1. CoSO$_{4}$ (space group P3$_{1}$21, trigonal): r2SCAN+U occupation n_3d per Co atom 7.2, mean energy of the filled cobalt 3d states measured from the valence band edge -2.42 eV, occupation n_3p per S atom 1.2, mean energy of the filled sulfur 3p states measured from the valence band edge -6.88 eV, occupation n_2p per O atom 4.9, mean energy of the filled oxygen 2p states measured from the valence band edge -3.63 eV
2. Dy$_{2}$Cr$_{2}$C$_{3}$ (space group C2/m, monoclinic): DFT-r2SCAN (remark: metallic, and in good metals electrons carry most of the heat) K/μ 2.03, longitudinal wave velocity 5.63 km s⁻¹, transverse sound velocity 3.07 km s⁻¹, average acoustic velocity 3.42 km s⁻¹, Debye temperature 429 K, κ$_{min}$ 1.2 W m⁻¹ K⁻¹
3. Ba$_{2}$CuF$_{6}$ (space group C2/m, monoclinic): DFT-r2SCAN m$_{h}$* (∥ b) 3.9 mₑ
4. NiRhF6 (space group R-3): r2SCAN+U mean vibrational wavenumber of the Ni sublattice 228 cm⁻¹, mean vibrational wavenumber of the Rh sublattice 282 cm⁻¹, mean vibrational wavenumber of the F sublattice 326 cm⁻¹
5. CdZnMnTe$_{3}$ (space group Imm2, orthorhombic): r2SCAN+rVV10 electron density-of-states effective mass 0.26 mₑ, effective DOS N$_{c}$ (T = 300 K) 3.2e+18 per cm³, energy offset of the next same-spin conduction band 0.24 eV, hole effective mass m$_{p}$* 0.89 mₑ, hole density-of-states effective mass 1.8 mₑ, effective valence band density of states (300 K) 6.1e+19 per cm³
6. Ba$_{3}$Sc$_{2}$Bi$_{4}$ (space group C2/m, monoclinic): r2SCAN+rVV10 rms displacement of Bi along the a axis at 298 K 0.119 angstrom, rms displacement of Bi along the b axis at 298 K 0.116 angstrom, rms thermal displacement of Bi atoms parallel to c at 298 K 0.123 angstrom
7. amorphous C40Si40N20 at 2.965 g/cm³: r2SCAN+rVV10 (remark: a learned potential made the glass) Young's modulus E 294 GPa, average number of nearest neighbors per atom 3.67, average bond length d$_{avg}$ 1.793 angstrom, formation energy -0.119 eV per atom, pressure (−Tr(σ)/3) 0.56 GPa
8. Y$_{2}$MnGe$_{2}$ (space group C2/m, monoclinic): DFT-r2SCAN electric field gradient (EFG) V$_{zz}$ at manganese nuclei 1.57 ×10²¹ V/m², EFG asymmetry (Mn) 0.75, magnitude of e²qQ/h at the Mn site 12.5 MHz, Mn NQR frequency ν$_{NQR}$ (highest line) 3.44 MHz
9. BaCa$_{2}$AgF$_{8}$ (space group P$\bar{1}$, triclinic): DFT-HSE06 highest Ag on-site moment magnitude within atom-centered spheres 0.62 μB
10. Mg$_{2}$ZrIn$_{3}$ (space group Cmmm, orthorhombic): DFT-r2SCAN net magnetic moment μ 0.00 μ_B/atom
11. WRh$_{2}$ (space group Pnma, orthorhombic): DFT-r2SCAN electric field gradient (EFG) V$_{zz}$ at tungsten nuclei 3.54 ×10²¹ V/m², EFG asymmetry (W) 0.45
12. FeO(SO$_{4}$) (space group C2/c, monoclinic): r2SCAN+U Curie–Weiss θ 6.9 K
13. TiNiAl (space group P$\bar{6}$2m, hexagonal): DFT-r2SCAN mean Bader effective charge Q$_{B}$ of Ti 1.35 e, mean Bader effective charge Q$_{B}$ of Ni -2.67 e, mean Bader effective charge Q$_{B}$ of Al 1.31 e
14. Sc$_{3}$CuAg$_{2}$Se$_{6}$ (space group P$\bar{3}$1m, trigonal): DFT-r2SCAN atomic volume 21.0 Å³ per atom
15. Mg4RuIrGe2 (space group P-6m2): DFT-r2SCAN occupation n_4d per Ru atom 7.9, occupied Ru 4d band center relative to the Fermi level -1.93 eV, occupation n_5d per Ir atom 8.4, occupied Ir 5d band center relative to the Fermi level -2.90 eV, occupation n_4s per Ge atom 1.5, occupied Ge 4s band center relative to the Fermi level -9.16 eV
16. Zr2TiAg3 (space group P4/mmm), on the lattice of Zr2TiZn3: DFT-HSE06 electronic DOS in a window of about ±0.2 eV centered on the Fermi energy 0.399 states/eV per atom, spin polarization near the Fermi level -19.39 %, highest spin magnetic moment among all atomic sites 1.096 μB